At the r2SCAN+rVV10 level, TlInGe2Br8 [#2] shows a layer exfoliation energy of 14.5 meV/Å^2, an energy per atom required to isolate a layer from the bulk of 61 meV/atom and a single-layer ionisation potential of 6.78 eV.

At the r2SCAN+rVV10 level, Ni(SCN)2 [#12] shows a layer exfoliation energy of 15.3 meV/Å^2, an energy per atom required to isolate a layer from the bulk of 41 meV/atom, a single-layer ionisation potential of 6.03 eV and a 1L electron affinity of 4.56 eV.

According to r2SCAN+rVV10, MnInGaS4 [#160] has a layer exfoliation energy of 31.6 meV/Å^2, an energy per atom required to isolate a layer from the bulk of 56 meV/atom, an exfoliation energy from a more stable stacking of 32.6 meV/Å^2, a monolayer DOS at EF of 0.20 per eV per atom and a valence–conduction band overlap in the monolayer of 0.34 eV.

According to r2SCAN+D3, CdI2-type SiS2 has a layer exfoliation energy of 20.2 meV/Å^2.

According to r2SCAN+rVV10, Na8PaO6 [#148] has a layer exfoliation energy of 24.7 meV/Å^2, an energy per atom required to isolate a layer from the bulk of 51 meV/atom, a monolayer DOS at EF of 0.17 per eV per atom, a work function W of the 2D sheet of 2.79 eV and a monolayer total magnetic moment of 0.48 μB per formula unit.

According to r2SCAN+rVV10, NbTe2 [#194] (layer: kind 1 of 2) has a layer exfoliation energy of 23.6 meV/Å^2, an energy per atom required to isolate a layer from the bulk of 94 meV/atom, a monolayer DOS at EF of 0.49 per eV per atom, a work function W of the 2D sheet of 4.69 eV and a monolayer total magnetic moment of 0.47 μB per formula unit.

According to r2SCAN+rVV10, CuNb4Se8 [#12] has a layer exfoliation energy of 26.0 meV/Å^2, an energy per atom required to isolate a layer from the bulk of 42 meV/atom, a monolayer DOS at EF of 0.47 per eV per atom, a work function W of the 2D sheet of 5.70 eV and a vertical distance between the top and bottom atoms of a layer of 9.74 angstrom.

According to r2SCAN+rVV10, AuInSe2 [#2] has a layer exfoliation energy of 21.7 meV/Å^2, an energy per atom required to isolate a layer from the bulk of 76 meV/atom and a single-layer ionisation potential of 5.64 eV.

According to r2SCAN+rVV10, La6Sn6V5S22 [P-1] has a layer exfoliation energy of 34.9 meV/Å^2 and an exfoliation energy E_exf (dispersion term omitted) of 15.7 meV/Å^2.

According to r2SCAN+rVV10, PtAuTe3 [#11] has a layer exfoliation energy of 26.5 meV/Å^2, an energy per atom required to isolate a layer from the bulk of 78 meV/atom, an exfoliation energy from a more stable stacking of 29.6 meV/Å^2, a monolayer DOS at EF of 0.24 per eV per atom and a work function W of the 2D sheet of 5.15 eV.

At the r2SCAN+rVV10 level, LaCeGeCl2 [#156] shows a layer exfoliation energy of 15.6 meV/Å^2, an energy per atom required to isolate a layer from the bulk of 53 meV/atom, a vacuum level difference between the two sides of the monolayer of 0.05 eV and a vertical distance between the top and bottom atoms of a layer of 6.55 angstrom.

At the r2SCAN+rVV10 level, BaSrMgRh [R3m] shows a layer exfoliation energy of 31.3 meV/Å^2, an energy per atom required to isolate a layer from the bulk of 139 meV/atom, a monolayer DOS at EF of 0.52 per eV per atom, a vacuum level difference between the two sides of the monolayer of 0.02 eV and a monolayer total magnetic moment of 0.24 μB per formula unit.

According to r2SCAN+rVV10, MnP2S8 [#2] has a layer exfoliation energy of 14.2 meV/Å^2, an energy per atom required to isolate a layer from the bulk of 64 meV/atom, a single-layer ionisation potential of 6.00 eV and a 1L electron affinity of 5.33 eV.

According to r2SCAN+rVV10, CoNb2Se6 [#12] has a layer exfoliation energy of 22.1 meV/Å^2, an energy per atom required to isolate a layer from the bulk of 77 meV/atom, a monolayer DOS at EF of 0.13 per eV per atom, a work function W of the 2D sheet of 5.47 eV and a monolayer total magnetic moment of 0.74 μB per formula unit.